Computed values

Q: What does DFT-r2SCAN give for Er2Sc3S6 (erbium scandium sulfide) (C2/m) (remark: 4f moments left out)?
A: The net magnetisation is 0.00 μB per formula unit.

Task: estimate the r2SCAN+U result for MgVO2 (Pmmn).
Answer: net magnetisation 0.00 μB per formula unit

Task: estimate the DFT-PBEsol result for intermetallic LaFe2Sn (P63/mmc) (remark: another spin order may be lower).
Answer: net magnetisation 3.29 μB per formula unit

Q: What does DFT-r2SCAN give for LiMgPdSn (F-43m)?
A: The net magnetisation is 0.00 μB per formula unit.

Q: What does DFT-PBEsol give for intermetallic Fe2Pd (P-3m1) (remark: another spin order may be lower)?
A: The net magnetisation is 5.78 μB per formula unit.

Q: What does DFT-HSE06 give for chromium disulfide (CrS2) (Pa-3)?
A: The net magnetisation is 2.06 μB per formula unit.

Task: estimate the DFT-r2SCAN result for ZnSi2C2 (R-3m).
Answer: net magnetisation 0.00 μB per formula unit

Task: estimate the DFT-r2SCAN result for SnGe8Si (Cm).
Answer: net magnetisation 0.00 μB per formula unit

Task: estimate the DFT-r2SCAN result for La2CrAl3 (P63/mmc).
Answer: net magnetisation 0.00 μB per formula unit

Task: estimate the r2SCAN+U result for Ba3NiRuIrO9 (P-3m1).
Answer: net magnetisation 1.00 μB per formula unit

Task: estimate the HISS result for Li2ReBr6 (P-31m) (remark: not the ground state).
Answer: net magnetisation 3.00 μB per formula unit

Task: estimate the DFT-r2SCAN result for LaTiSbO6 (P-1).
Answer: net magnetisation 0.00 μB per formula unit

Q: What does DFT-r2SCAN give for Sc2FeC2 (scandium iron carbide) (C2/m)?
A: The net magnetisation is 0.00 μB per formula unit.

Task: estimate the r2SCAN+rVV10 result for intermetallic RbTi3Bi5 (P6/mmm).
Answer: net magnetisation 0.00 μB per formula unit

Task: estimate the r2SCAN+rVV10 result for Sc3ZrAlSi2Te (Cmcm).
Answer: net magnetisation 0.00 μB per formula unit

Task: estimate the DFT-r2SCAN result for MnPdF5 (P-1).
Answer: net magnetisation 2.00 μB per formula unit